Simulation summary

| crystal | space group | method | result |
|---|---|---|---|
| CsSCN | Pnma | revTPSS | unit-cell volume (16 atoms) 447.2 Å³; volume per atom 27.95 Å³ |
| Ir2InB2 | I4/mmm | DFT (r2SCAN) | unit-cell volume 126.3 Å³; number of atoms in the cell 10 |